Calculated properties

Im-3m Mo(110) on P63/mmc Lu(10-11) by r2SCAN+rVV10 → work of separation 3.63 J/m², shortest distance across 2.77 Å, contact potential 1.24 eV
Al(111) on ScPO4(100) (zircon structure) by r2SCAN+rVV10 (remark: this method failed its lab check) → work of separation 0.53 J/m², work of adhesion (at most twice the metal's surface energy) 0.53 J/m², contact angle 119 degrees
cubic PdCu<sub>3</sub>(100)/rhombohedral antimony telluride (0001) by r2SCAN+rVV10 (remark: this method failed a lab check: work of separation) → work of separation 1.44 J/m²
rhombohedral RbTbSe<sub>2</sub>(10-11)/trigonal CaZn<sub>2</sub>As<sub>2</sub>(10-11), fit 2 by r2SCAN+rVV10 → work of separation 0.573 J/m², shortest distance across 2.82 Å, interface dipole -0.900 eV
tetragonal CoPt(001)/α-Al(100) by r2SCAN+rVV10 → work of separation 4.32 J/m², shortest distance across 2.40 Å, contact potential 0.96 eV
cubic zirconium nitride (100)/cubic cesium tellurium chloride (100) by r2SCAN+rVV10 (remark: this method failed a lab check: work of separation) → work of separation 0.429 J/m²
body-centered tetragonal indium(101)/trigonal CuScS<sub>2</sub>(11-20), fit 2 by r2SCAN+rVV10 (remark: this method failed a lab check: work of separation) → work of separation 0.728 J/m²
P-421m BaS3(100) on Pnma MoO3(100) by r2SCAN+rVV10 → work of separation 0.420 J/m², shortest distance across 2.63 Å, interface dipole -1.33 eV
orthorhombic GeAsSe(001)/tetragonal zinc thiogallate (100) by r2SCAN+rVV10 → work of separation 0.19 J/m², shortest distance across 3.30 Å, interface dipole 0.09 eV
double perovskite tricalcium tungstate (001)/hexagonal Ba<sub>4</sub>Ta<sub>2</sub>O<sub>9</sub>(0001) by r2SCAN+rVV10 → work of separation 1.09 J/m², shortest distance across 2.32 Å, interface dipole 2.33 eV
cubic gallium arsenide (110)/triclinic Te<sub>3</sub>SeO<sub>8</sub>(001) by r2SCAN+rVV10 → work of separation 0.31 J/m², shortest distance across 1.93 Å, interface dipole 0.38 eV
rhombohedral nickel subsulfide (10-11)/L21 Co<sub>2</sub>FeGa(100) by r2SCAN+rVV10 → work of separation 3.10 J/m², shortest distance across 2.14 Å, contact potential 0.441 eV
hexagonal tungsten disulfide (0001)/rhombohedral copper aluminum oxide (11-20) by r2SCAN+rVV10 → work of separation 0.448 J/m², shortest distance across 2.74 Å, interface dipole 0.0725 eV
cubic rubidium auride oxide (110)/cubic cadmium selenide (110) by r2SCAN+rVV10 → work of separation 0.32 J/m², shortest distance across 3.39 Å
Pm-3n V3Sn(110) on Cmc21 BaMgF4(010) by r2SCAN+rVV10 (remark: this method failed a lab check: work of separation) → work of separation 1.24 J/m²
Cu(111) on PbWO4(101) (scheelite structure) by r2SCAN+rVV10 (remark: this method failed a lab check: a work of adhesion's change between two substrates) → work of separation 0.63 J/m², work of adhesion (at most twice the metal's surface energy) 0.63 J/m², contact angle 131 degrees